Calculated properties

We ran r2SCAN+rVV10 on MgAs2Te2Se2 (Pnma) and found that its lattice thermal conductivity along the a axis at 300 K from the Boltzmann transport equation with r2SCAN is 0.72 W/(m K), its lattice thermal conductivity along the b axis at 300 K (BTE, r2SCAN) is 3.43 W/(m K), its κ<sub>L</sub> along c at 300 K (r2SCAN-BTE) is 0.56 W/(m K), its phonon mean free path at 50% cumulative lattice thermal conductivity at 300 K (BTE, r2SCAN) is 14.2 nm, its lattice contribution to the thermal conductivity at 300 K (directional average, single isotope per element, r2SCAN + BTE) is 1.60 W/(m K) and its relative weight of four-phonon processes in the scattering of heat-conducting phonons at 300 K (r2SCAN Boltzmann transport) is 6.4 %.